Compound  Symmetry  Method  Cohesive energy with spin-orbit coupling [eV/atom]
orthorhombic TaO<sub>2</sub> (tantalum dioxide)  #61  DFT-r2SCAN  7.23
monoclinic C<sub>8</sub>H<sub>24</sub>N<sub>7</sub>Ta  #12  r2SCAN+rVV10  4.13
MgTaIrZn  F-43m  DFT-r2SCAN  4.65
tetragonal XeF<sub>2</sub> (xenon difluoride)  #139  r2SCAN+rVV10  1.31